First-principles data

tetragonal La2LiI3 in I4/mmm, #139, face: (0 0 1)
functional: a learned potential, on slabs that it relaxed and DFT didn't
area-weighted surface energy of the Wulff shape (MLIP-relaxed slabs, no DFT relaxation): 0.32 J/m²
Wulff area fraction of the main facet family from slabs relaxed with a machine-learning potential but not with DFT: 44 %
Wulff shape flatness (MLIP-relaxed slabs, no DFT relaxation): 2
equilibrium morphology elongation (slabs optimised with an ML potential, not with DFT): 1
Wulff particle sphericity Ψ (surface slabs relaxed by a machine-learning force field, not DFT): 0.85
Wulff area fraction of {001} from slabs relaxed with a machine-learned potential and not with DFT: 40 %

Gd3GaO6 in Cmc21
functional: a learned potential, on slabs that it relaxed and DFT didn't
area-weighted surface energy of the Wulff shape (MLIP-relaxed slabs, no DFT relaxation): 1.34 J/m²
Wulff area fraction of the main facet family from slabs relaxed with a machine-learning potential but not with DFT: 44 %
Wulff shape flatness (MLIP-relaxed slabs, no DFT relaxation): 1.15
equilibrium morphology elongation (slabs optimised with an ML potential, not with DFT): 1.19
Wulff particle sphericity Ψ (surface slabs relaxed by a machine-learning force field, not DFT): 0.916